Formula  Functional  Binding energy per unit area [meV/Å^2]  Interlayer spacing [Å]  Potential step due to the interface dipole [eV]
bilayer with In2Se3-up on top of BiI₃  r²SCAN+rVV10  10.63  3.594  0.091